Calculated properties

r²SCAN run on Ag2LaSbTe3S (space group Pm, monoclinic) finished: cell volume = 231.0 Å³, number of formula units Z = 1, volume per atom = 28.88 Å³
GGA-PBEsol run on NbNi9Al2 (space group P4/mmm, tetragonal) finished: unit-cell volume (Z = 1) = 134.5 Å³